Simulation summary

crystal & symmetry & method & result \\
\hline
tetragonal Cu$_{3}$Ga$_{4}$Se$_{8}$ & P$\bar{4}$ & r²SCAN+rVV10 & cell volume (Z = 1) 333.6 Å³; volume per atom 22.24 Å³ \\
orthorhombic InAlN$_{2}$ & Pna2$_{1}$ & HSE & cell volume 202.2 Å³; number of formula units Z 4 \\